Simulation summary

We ran r²SCAN on Ra$_{2}$PbThO$_{6}$ (R$\bar{3}$, no. 148) and found that its hole mass (in the ab plane) is 1.1 m_e and its hole mass (along c) is 0.94 m_e.

When HfMo$_{3}$ (Immm, no. 71) is calculated with r²SCAN, the colour CIELAB (L*) is 82, the colour CIELAB (a*) is 1, the colour CIELAB (b*) is 3 and the colour CIELAB (C*) is 3.

We ran HSE on the (010) surface of Lu2S2Te (Immm) (10.4 Å film) and found that its surface energy is 0.39 J/m².

When Rb$_{2}$KTcO$_{4}$ (I$\bar{4}$, no. 82) is calculated with r2SCAN-L, the volume is 19.9 Å³ per atom.

When Tl$_{5}$Nb$_{2}$S$_{4}$Cl$_{9}$ (Immm, no. 71) is calculated with r2SCAN+rVV10, the quadrupole coupling size (S) is 31.5 MHz and the highest NQR line (S) is 15.9 MHz.

When gallium(III) sulfide (I4$_{1}$md, no. 109) ([001] axis strained uniaxially by +1%) is calculated with GGA-PBEsol, the electron effective mass is 0.27 electron masses.

When monoclinic ilvaite CaFe$_{3}$Si$_{2}$O$_{8}$(OH) is calculated with r2SCAN+U, the mean Bader basin volume (Ca) is 11.6 Å³, the mean Bader basin volume (Fe) is 8.8 Å³, the mean Bader basin volume (H) is 1.5 Å³, the mean Bader basin volume (Si) is 2.9 Å³ and the mean Bader basin volume (O) is 13.7 Å³.

We ran r2SCAN+rVV10 with HSE06 band edges on a MgBr$_{2}$/HfS$_{3}$ heterobilayer and found that its electron barrier from the lower sheet into the upper is 2.47 eV.

We ran r²SCAN on Sc$_{16}$O$_{15}$(10$\bar{1}$4) (R$\bar{3}$m, no. 166) and found that its adsorption energy of whole CH4 in r2SCAN is -0.16 eV.

We ran HSE on Ag2Co2F7 (I41/amd) and found that its sizes of the largest moments within atomic spheres (Co) is 2.90 μB and its sizes of the largest moments within atomic spheres (F) is 0.12 μB.

We ran r²SCAN on ScPd$_{3}$Ga$_{2}$ (P$\bar{3}$m1, no. 164) and found that its interband ε2 (0.5 eV) is 56, its interband ε2 (0.75 eV) is 34, its interband ε2 (1 eV) is 20, its interband ε2 (1.25 eV) is 16, its interband ε2 (1.5 eV) is 15 and its interband ε2 (2 eV) is 10.

We ran r2SCAN+U on Sr6YCr(BO3)6 (R-3) and found that its gap slope with pressure is 17.2 meV/GPa, its calculated gap slope with log volume is -1.53 eV, its calculated least direct gap slope with log volume is -1.39 eV, its log moment slope with log volume is 0.07 and its hydrostatic bulk modulus is 89.0 GPa.

When C6H10N4O (P-1) is calculated with r2SCAN+D3(BJ), the calculated smallest direct gap is 4.282 eV.

When AcScTeO$_{6}$ (P312, no. 149) ([0001] axis strained uniaxially by +1%) is calculated with MACE-MPA-0+D3(BJ) (machine-learned potential), the lowest optical phonon at the zone centre (negative if imaginary) is 97.79 cm⁻¹.

We ran r²SCAN on FePdAu (I4mm, no. 107) and found that its states at the Fermi level per eV per atom of its element (Fe 3d) is 1.19, its states at the Fermi level per eV per atom of its element (Pd 4d) is 0.32 and its states at the Fermi level per eV per atom of its element (Au 5d) is 0.14.

We ran r²SCAN on Fr$_{3}$KF$_{4}$ (Cmmm, no. 65) and found that its mean Bader basin volume (Fr) is 39.1 Å³, its mean Bader basin volume (K) is 22.2 Å³ and its mean Bader basin volume (F) is 18.6 Å³.

When SnHBr$_{3}$ (P2$_{1}$/c, no. 14) is calculated with r2SCAN+rVV10, the volume is 28.8 Å³ per atom.

We ran SOGGA on MnPb$_{4}$ (Fmmm, no. 69) (under biaxial strain of +2% in the (001) plane) (remark: not the ground state; doubtful: the average over energy may be far from the value at the Fermi level itself, and can even change the other way) and found that its density of states within about 0.4 eV of the Fermi level is 0.706 states/eV per atom.

When Ba$_{2}$Zn$_{2}$Si (C2/m, no. 12) is calculated with r²SCAN, the mean Bader basin volume (Ba) is 31.2 Å³, the mean Bader basin volume (Zn) is 29.4 Å³ and the mean Bader basin volume (Si) is 31.2 Å³.

We ran r2SCAN with HSE06 band edges on a C-for-N substitution in P$_{4}$ON$_{6}$ (Pnnm, no. 58) (4g site at (0.1, 0.14, 0)) (remark: further charges may be stable) and found that its zero phonon line (electron capture at charge 0) is 3.81 eV, its relaxation energy (electron capture at charge 0) is 0.95 eV, its mean phonon energy (electron capture at charge 0) is 111 meV, its classical barrier to nonradiative capture (electron capture at charge 0) is 2.17 eV, its emission peak if radiative (electron capture at charge 0) is 2.87 eV and its emission width at 300 K (electron capture at charge 0) is 0.78 eV.

We ran r²SCAN on La$_{2}$ZnSb$_{4}$ (P$\bar{4}$m2, no. 115) and found that its shear modulus is 31 GPa and its Young's modulus is 78 GPa.

We ran r2SCAN+rVV10 on Cs5AuPoO2 (P4/mmm) and found that its electrons per atom (filled shells, Cs 5p) is 5.9, its band centre from the valence band top (filled shells, Cs 5p) is -9.15 eV, its electrons per atom (filled shells, Au 5d) is 9.4, its band centre from the valence band top (filled shells, Au 5d) is -3.62 eV, its electrons per atom (filled shells, Po 6p) is 5.3 and its band centre from the valence band top (filled shells, Po 6p) is -1.10 eV.

We ran PET-MAD-S 1.6 (machine-learned potential) on Li3F2Cl (P-3m1) and found that its elastic constant C44 is 30.76 GPa, its Poisson's ratio (Hill average) is 0.285, its longitudinal speed of sound in a polycrystal is 6.060 km/s, its transverse speed of sound in a polycrystal is 3.325 km/s and its elastic Debye temperature is 498.0 K.

We ran r2SCAN+rVV10 shifted to the HSE06 gap on Fr3KPo2 (P-4m2) and found that its refractive index at 589 nm (across c) is 2.31 and its refractive index at 589 nm (along c) is 2.32.